DFT results

- BaSb2 (I4/mmm): DFT-r2SCAN total magnetic moment 0.00 μB per formula unit
- TiMn2Al (Fm-3m): DFT-r2SCAN (remark: doubtful) total magnetic moment 3.85 μB per formula unit